Calculated properties

r2SCAN gives Fe3Ru3Ag [Pmm2] a volume of 13 Å³/atom. r2SCAN predicts that the (001) surface of BaSrNb4O12 [P4/mmm] (ending in half a plane of SrO2 over Nb2O4, from the bulk band edges) has a surface ionisation energy of 5.9 eV. r2SCAN gives LaCuZnP2 [P3m1] (for T = 300 K) an a-axis κ_ph within one 100 nm crystallite of 4.9 W m⁻¹ K⁻¹, a κ_L ∥ b (within one 100 nm grain) of 4.9 W m⁻¹ K⁻¹ and an intragrain lattice thermal conductivity along c for a grain size of 100 nm of 2.0 W m⁻¹ K⁻¹. r2SCAN predicts that ScZr4Pt5Sn5 [R3m] has a DOS at the Fermi level (SOC included) of 0.26 per eV per atom.